Computed values

Hf₂TaNb₃N₆ (hafnium tantalum niobium nitride) [R32] by r2SCAN+SOC -> volume of the unit cell (hexagonal axes, 36 atoms) 393.5 Å³, volume per atom 10.93 Å³